Computed values

r2SCAN run on orthorhombic Co₂Sc₃Si₇ (Cmmm) finished: energy above the convex hull = 55 meV per atom, atomisation energy per atom = 5.10 eV/atom, DOS at EF = 0.49 per eV per atom, unrenormalized Sommerfeld coefficient γ0 = 13.9 mJ/(mol K²), crystal density = 4.19 g cm⁻³
r2SCAN+rVV10 run on monoclinic La₅CaS₆ (C2/m) finished: energy above the convex hull = 26 meV per atom, atomisation energy per atom = 5.93 eV/atom, DOS at EF = 0.44 per eV per atom, unrenormalized Sommerfeld coefficient γ0 = 12.4 mJ/(mol K²), crystal density = 5.16 g cm⁻³
r2SCAN run on tetragonal Sc₅NSe₄ (I4/m) finished: energy above the convex hull = 107 meV per atom, atomisation energy per atom = 5.30 eV/atom, DOS at EF = 0.42 per eV per atom, unrenormalized Sommerfeld coefficient γ0 = 9.9 mJ/(mol K²), crystal density = 4.91 g cm⁻³
PBEsol+DMFT run on rhombohedral Ni₄Co (R3̄m), uniaxial [0001] strain of -1.2% finished: electronic specific-heat coefficient γ = 76.25 mJ/(mol K²)